SbVS₄ [P2/m], freestanding sheet, layer number N = 1 by r2SCAN+D3(BJ) -> energy of cleavage 0.33 J m⁻²